Calculated properties

Calculations on Hf2Se3Te3W (P3m1) with rev-vdW-DF2 yield a volume of the unit cell (9 atoms) of 229.8 Å³.
Calculations on Ba2InTe5Y (Cmc21) with r2SCAN+rVV10 yield a unit cell volume (36 atoms) of 1304 Å³ and a volume per atom of 36.23 Å³.
Calculations on Ta3W2 (C2/m) with HSE06 yield a conventional cell volume (Z = 4) of 340.4 Å³ and a volume per atom of 17.02 Å³.
With r²SCAN, we obtain for Fe9Nb2Y (R-3m) a volume of the unit cell (hexagonal axes, 36 atoms) of 504.4 Å³.